- HgGeCl6 (space group R-3): DFT (PBEsol) computed direct gap Eg,dir 1.313 eV